Computed values

compound; symmetry; case; method; result
C8H12MgN2O8(010); #14; terminated by O (out of CO) over O, half a layer of H, C (out of CO), 2 C, 2 H, CH3ON, MgO2, CH3ON, 2 H, 2 C, CO, O, 2 H, O, CO and 2 C; r²SCAN+rVV10; "occupied surface-state energy relative to the VBM 0.84 eV; isotropic surface stress f (tensile positive) -0.9 N/m"
MoCaSiO5(110); #15; terminated by O over CaSiO; r²SCAN+U; "occupied surface-state energy relative to the VBM 0.28 eV; isotropic surface stress f (tensile positive) 1.6 N/m"
Li2EuGeS4; I-42m; (100) surface, ending in 2 S over Li2EuGe; r2SCAN; "occupied surface-state energy relative to the VBM 0.15 eV; isotropic surface stress f (tensile positive) 0.8 N/m"
SbPO4; P21/m; (010) surface, ending in O over SbPO2; r²SCAN+rVV10; "occupied surface-state energy relative to the VBM 0.17 eV; lowest empty surface level below the bottom of the conduction band 0.15 eV; isotropic surface stress f (tensile positive) 0.8 N/m"
CrMgF6(01-12); #148; terminated by F over 2 F; r²SCAN+U; "occupied surface-state energy relative to the VBM 0.36 eV; isotropic surface stress f (tensile positive) 0.1 N/m"
Gd2ZnS2O14Te2(011); #2; terminated by O over half a layer of S2O2, O, O and Gd; r2SCAN; "occupied surface-state energy relative to the VBM 0.82 eV; isotropic surface stress f (tensile positive) 0.6 N/m"
RbPSe6; Pca21; (110) surface, ending in RbSe over 2 Se; r²SCAN+rVV10; "occupied surface-state energy relative to the VBM 0.84 eV; lowest empty surface level below the bottom of the conduction band 0.45 eV; isotropic surface stress f (tensile positive) 0.1 N/m"
nickelous oxalate(011); #14; terminated by O over O and C; r²SCAN+U; "occupied surface-state energy relative to the VBM 0.71 eV; lowest empty surface level below the bottom of the conduction band 0.54 eV; isotropic surface stress f (tensile positive) 0.3 N/m"
Zn2VO9P2(310); #108; terminated by O over O, O and ZnOP; r²SCAN+U; "occupied surface-state energy relative to the VBM 1.09 eV; lowest empty surface level below the bottom of the conduction band 0.46 eV; isotropic surface stress f (tensile positive) 0.6 N/m"
WTiCrO6(110); #102; terminated by 3 O over Cr2Ti2W2O6; r²SCAN+U; "occupied surface-state energy relative to the VBM 0.89 eV; isotropic surface stress f (tensile positive) 1.1 N/m"
WMg3N4(110); #31; terminated by Mg over N and Mg; r2SCAN; "occupied surface-state energy relative to the VBM 0.15 eV; lowest empty surface level below the bottom of the conduction band 0.71 eV; isotropic surface stress f (tensile positive) -0.5 N/m"
CaNb2O21P6(110); #12; terminated by 2 O (out of 3 O) over O (out of 3 O) and 2 P; r2SCAN; "occupied surface-state energy relative to the VBM 1.32 eV; isotropic surface stress f (tensile positive) 1.2 N/m"